We ran PBEsol on Fe2Se3O12 (P2_1/c, #14) (remark: not the ground state) and found that its magnetic moment is 0.59 Bohr magnetons per atom.
When wurtzite-derived Zn3MoN4 is calculated with r²SCAN+D4, the magnetic moment is 0.00 Bohr magnetons per atom.
When Ba2CdNpO6 (P2_1/c, #14) is calculated with r²SCAN+U, the magnetic moment is 0.00 Bohr magnetons per atom.
We ran r²SCAN+rVV10 on Cs2Pd2NpSe4 (C2/m, #12) and found that its magnetic moment is 0.33 Bohr magnetons per atom.